Computed values

Calculations on EuZnSi (P6_3/mmc, hexagonal) with r2SCAN meta-GGA yield a wavelength of the dip in R(λ) of 420 nm and a R at the reflectance dip of 33 %.
Calculations on MgHf2ZrRh4 (R-3m) with r2SCAN meta-GGA yield a wavelength of the dip in R(λ) of 540 nm and a R at the reflectance dip of 34 %.
With r2SCAN meta-GGA, we obtain for Mg4Ir2GaSi (P-6m2) a wavelength of the dip in R(λ) of 660 nm and a R at the reflectance dip of 48 %.